We ran r²SCAN+rVV10 on monoclinic TlAsO2 (space group P21/c) and found that its unit cell volume (16 atoms) is 286.1 Å³.
When hexagonal hafnium diboride is calculated with LDA, the unit cell volume (3 atoms) is 28.62 Å³.
When monoclinic Ge6S5Te (space group C2/m) is calculated with r2SCAN, the unit cell volume (Z = 2) is 513.8 Å³.
When monoclinic VGaO2 (space group C2/m) is calculated with r²SCAN+U, the unit cell volume (Z = 2) is 92.00 Å³.
We ran PET-MAD-S 1.6 (machine-learned potential) on tetragonal RbK3Cl8F4 (space group I4/mmm) and found that its unit cell volume (32 atoms) is 802.3 Å³ and its volume per atom is 25.07 Å³.
When monoclinic Cu2MgSiSTe3 (space group Cm) is calculated with LDA, the unit cell volume (Z = 2) is 382.5 Å³ and the volume per atom is 23.90 Å³.
When hexagonal In2CuAgNi2 (space group P-6m2) is calculated with HSE06, the unit cell volume (Z = 1) is 93.23 Å³.
We ran r2SCAN on tetragonal Be4AuRh5 (space group P4/mmm) and found that its unit cell volume is 115.9 Å³, its number of atoms in the cell is 10 and its volume per atom is 11.59 Å³.
When monoclinic ZnSr2NP (space group P21/m) is calculated with PBEsol, the unit cell volume (Z = 2) is 211.8 Å³ and the volume per atom is 21.18 Å³.
We ran PBE on hexagonal Re3WB5 (space group P63mc) and found that its unit cell volume (18 atoms) is 186.5 Å³.
We ran PBEsol on cubic Cu3CoTa4Nb4Ti4 (space group P-43m) and found that its unit cell volume is 249.5 Å³, its number of formula units Z is 1 and its volume per atom is 15.59 Å³.
When orthorhombic BiAlO4 (space group Cmmm) is calculated with r2SCAN, the unit cell volume is 133.9 Å³, the number of formula units Z is 2 and the volume per atom is 11.16 Å³.